Task: estimate the DFT-r2SCAN result for Y3Fe (Pnma, #62).
Answer: mean spins within spheres (Fe) 2.43 μB

Q: What does DFT-r2SCAN give for Y3MgFe (C2/m, #12) (remark: With all its spins parallel, the crystal lies 24 meV per spin above this order in r2SCAN, which is far more than in the model. So its spins don't follow the model, and none of these values can be relied on)?
A: The mean spins within spheres (Fe) is 2.49 μB.